{"compound": "AcP5", "space_group": "P21/m, no. 11", "method": "r²SCAN", "average volume per atom [Å^3/atom]": 24}
{"compound": "PtSrGeO5", "space_group": "C2/c, no. 15", "system": "holes", "method": "r²SCAN + SOC", "remark": "The undoped crystal's own electrons and holes change the coefficient by 10 μV/K or more up to 10¹⁹ per cm³ at 600 K and up to 10²⁰ at 900 K, and the second set's often at heavier doping and lower temperature too. Those values, of which some even have their sign reversed, hang on the gap, and on giving electrons and holes the same relaxation time. r2SCAN usually makes a gap too narrow. HSE06 gives these bands a gap of 1.90 eV", "thermopower S with 1e+18 carriers/cm³ at 600 K [uV/K]": 190, "thermopower S with 1e+19 carriers/cm³ at 600 K [uV/K]": 552, "thermopower S with 1e+20 carriers/cm³ at 600 K [uV/K]": 373, "thermopower S with 1e+21 carriers/cm³ at 600 K [uV/K]": 171}